Calculated properties

r²SCAN run on Ga1 In1 Sb2 (space group Pm), Ge_Sb center (site 5 of 6), site fraction 1/12 finished: a-axis lattice constant = 7.710 angstrom, lattice parameter b = 4.448 angstrom, c lattice constant = 10.97 angstrom, mean distance between the dopant and its 4 nearest neighbours = 2.570 angstrom, atomic volume change ΔΩ/Ω0 = -2.065 %
rVV10 run on C2H12F6N2Si (space group C2/c), at a pressure of 3 GPa (remark: without LO-TO splitting) finished: highest optical phonon frequency at Γ = 3327 cm⁻¹
r²SCAN run on Ga1 Sc2 Zn3 (space group Pmm2) finished: elastic stiffness constant C11 = 121 GPa, elastic stiffness constant C12 = 52.1 GPa, elastic stiffness constant C13 = 50.8 GPa, elastic stiffness constant C22 = 199 GPa, elastic stiffness constant C23 = 45.2 GPa, elastic stiffness constant C33 = 200 GPa
r2SCAN+rVV10 run on Ag1 Br3 K2 (space group Pnma) finished: E_above_hull = 4 meV per atom, cohesive energy Ec = 3.04 eV per atom, D_calc = 3.80 g/cm^3
r²SCAN run on Cu1 N8 Zn3 Zr4 (space group Cm) finished: volume = 12.3 A^3/atom
WC run on As2 In7 P2 Sb3 (space group R3m), -2.4% [0001] uniaxial strain finished: theoretical energy band gap = 0.00 eV
r²SCAN run on K2 Pt1 S2 (space group Immm) finished: elastic stiffness constant C11 = 137 GPa, elastic stiffness constant C12 = 29.0 GPa, elastic stiffness constant C13 = 16.7 GPa, elastic stiffness constant C22 = 62.5 GPa, elastic stiffness constant C23 = 16.7 GPa, elastic stiffness constant C33 = 62.7 GPa
r²SCAN run on O4 Rh1 Ta1 (space group P2/c) finished: mh* at 20° from [101] = 0.91 m₀, effective hole mass parallel to b = 2.0 m₀, mh* at 13° from [10−1] = 8.6 m₀
r²SCAN run on Li2 Pa1 Pb3 S6 (space group C2/m) finished: electron DOS mass mde = 1.7 m₀, effective density of states at the conduction band edge at 300 K = 5.7e+19 per cm³, spacing of the two lowest conduction bands in the spin channel of the CBM = 0.00 eV, spin splitting between the conduction band edges = 0.13 eV, mdh* = 15 m₀, valence-band effective DOS at 300 K = 1.4e+21 per cm³
DFT-LDA run on O3 Pb1 Sn1 (space group C2/m), (100) surface, 6.3 Å thin film (remark: doubtful: it includes the strain energy of another functional's geometry) finished: surface energy per unit area = 0.41 J m⁻²
r²SCAN run on Mo1 Ru3 (space group P-6m2) finished: L* value = 87, color coordinate a* = -3, CIELAB b* = -1, CIELAB chroma = 3
r2SCAN with HSE06 band edges run on S1 Te1 Zn2 (space group Cm), Li_Zn center, Wyckoff 2a (0.74, 0, 0.2), at the chemical potential limit that most favors the defect finished: charge-state 0 formation energy (EF at the VB maximum) = 0.70 eV, charge-state -1 formation energy (EF at the VB maximum) = 0.74 eV
r2SCAN with HSE06 band edges run on cadmium sulfide (10-10) with a copper dialuminide overlayer (remark: this method failed its lab check) finished: n-type barrier height = 0.01 eV, p-type barrier height = 2.16 eV
r2SCAN+rVV10 run on amorphous 47.1Ta2O5·52.9SiO2 (remark: a learned potential made the glass) finished: isochoric specific heat capacity from harmonic phonons at 500 K = 0.429 kJ/(kg K), isochoric specific heat capacity from harmonic phonons at 600 K = 0.449 kJ/(kg K)
r2SCAN with HSE06 band edges run on Ca2 O8 Ti3 (space group C2/m), Li_Ca center, growth conditions most conducive to defect formation finished: formation energy (EF = Eg/2) = 0.85 eV
HSE06 + spin-orbit coupling run on 3R beta-CuSCN, hole transport finished: thermopower at 300 K for a doping level of 1e+18 cm⁻³ = 540 μV/K, thermopower at 300 K for a doping level of 1e+19 cm⁻³ = 344 μV/K, thermopower at 300 K for a doping level of 1e+20 cm⁻³ = 163 μV/K, thermopower at 300 K for a doping level of 1e+21 cm⁻³ = 44 μV/K